Calculated properties

Q: What does r2SCAN give for orthorhombic Y5Ag2In4 (Pbam)?
A: The magnetisation μ0M is 0.008 T and the spin polarization at EF is -2 %.

Q: What does r2SCAN give for orthorhombic Ba2GaGe (Amm2)?
A: The magnetisation μ0M is 0.053 T and the spin polarization at EF is -20 %.